Computed values

r²SCAN gives tetragonal CuMg$_{10}$Y$_2$Si (space group P4/nmm) a volume of 22.1 A^3/atom. r²SCAN predicts that orthorhombic AlGa$_2$InAs$_4$ (space group Pmm2) has a volume of 24.1 A^3/atom.